## O$_6$RhSbSr$_2$ in P2$_1$/c, no. 14, rhodium-site vacancy (V$_{Rh}$), in the growth that favours it most
r²SCAN with HSE06 band edges results
remark: further charges may be stable
ΔH$_f$ (E$_F$ = E$_{VBM}$ + E$_g$/2): 3.01 eV

## Cu$_{10}$S$_{13}$Te$_4$ in Cm, no. 8, sulfur-site vacancy (V$_{S}$), site 4b at 0.37 0.37 0.52, in the growth that favours it most
r²SCAN with HSE06 band edges results
remark: further charges may be stable
ΔH$_f$ (E$_F$ = E$_{VBM}$ + E$_g$/2): 0.95 eV

## BaSi2-type barium digermanide, silicon substituting for germanium (Si$_{Ge}$), site 8d at 0.19 0.06 0.65, in the growth that favours it most
r²SCAN with HSE06 band edges results
ΔH$_f$ (E$_F$ = E$_{VBM}$ + E$_g$/2): 0.07 eV

## ordered Hf$_{0.5}$Zr$_{0.5}$O$_2$ in P2$_1$, no. 4, antimony substituting for zirconium (Sb$_{Zr}$), in the growth that favours it most
r²SCAN with HSE06 band edges results
ΔH$_f$ (E$_F$ = E$_{VBM}$ + E$_g$/2): 0.69 eV

## CuBO2 in I-42d, F on O's site, in the growth that favours it most
r²SCAN with HSE06 band edges results
ΔH$_f$ (E$_F$ = E$_{VBM}$ + E$_g$/2): 1.61 eV

## strontium tellurate (SrTeO$_4$) in Pbcn, no. 60, oxygen self-interstitial (O$_{i}$), in the growth that favours it most
r²SCAN with HSE06 band edges results
remark: further charges may be stable
ΔH$_f$ (E$_F$ = E$_{VBM}$ + E$_g$/2): 2.71 eV

## Ba$_4$Nb$_2$O$_{12}$Te in R3m, no. 160, potassium substituting for barium (K$_{Ba}$), site 3a at 0 0 0.15, in the growth that favours it most
r²SCAN with HSE06 band edges results
remark: further charges may be stable
ΔH$_f$ (E$_F$ = E$_{VBM}$ + E$_g$/2): 0.35 eV

## BaSrZn2O2Se2 in P3m1, Sr vacancy, in the growth that favours it most
r²SCAN with HSE06 band edges results
remark: further charges may be stable
ΔH$_f$ (E$_F$ = E$_{VBM}$ + E$_g$/2): 2.73 eV

## barium trisulfide (BaS$_3$) in P$\bar{4}$2$_1$m, no. 113, oxygen substituting for sulfur (O$_{S}$), site 4e at 0.18 0.68 0.48, in the growth that favours it most
r²SCAN+rVV10 with HSE06 band edges results
remark: further charges may be stable
ΔH$_f$ (E$_F$ = E$_{VBM}$ + E$_g$/2): 1.31 eV

## perovskite calcium zirconium sulfide, lanthanum substituting for calcium (La$_{Ca}$), in the growth that favours it most
r²SCAN with HSE06 band edges results
ΔH$_f$ (E$_F$ = E$_{VBM}$ + E$_g$/2): -0.88 eV

## AgAlSe$_4$Zn$_2$ in I$\bar{4}$2m, no. 121, aluminum-site vacancy (V$_{Al}$), in the growth that favours it most
r²SCAN with HSE06 band edges results
remark: further charges may be stable
ΔH$_f$ (E$_F$ = E$_{VBM}$ + E$_g$/2): 1.75 eV

## tungsten sulfoselenide (WSeS) in P$\bar{3}$m1, no. 164, niobium substituting for tungsten (Nb$_{W}$), in the growth that favours it most
r²SCAN+rVV10 with HSE06 band edges results
ΔH$_f$ (E$_F$ = E$_{VBM}$ + E$_g$/2): -0.26 eV

## AgGaGeS4 in I-4, F on S's site, in the growth that favours it most
r²SCAN with HSE06 band edges results
ΔH$_f$ (E$_F$ = E$_{VBM}$ + E$_g$/2): 1.34 eV

## AgCd2AlS4 in I-42m, Ag on Cd's site, in the growth that favours it most
r²SCAN with HSE06 band edges results
remark: further charges may be stable
ΔH$_f$ (E$_F$ = E$_{VBM}$ + E$_g$/2): 0.33 eV

## AlICl<sub>6</sub> in P2<sub>1</sub>, vacant Cl site (Va<sub>Cl</sub>), site 2a at 0.2 0.04 0.32, in equilibrium with the phases into which the crystal would decompose
r²SCAN+rVV10 with HSE06 band edges results
ΔH$_f$ (E$_F$ = E$_{VBM}$ + E$_g$/2): 0.88 eV

## Ag2Al2Te3Se in C2, Te on Se's site, in the growth that favours it most
r²SCAN+rVV10 with HSE06 band edges results
ΔH$_f$ (E$_F$ = E$_{VBM}$ + E$_g$/2): -0.05 eV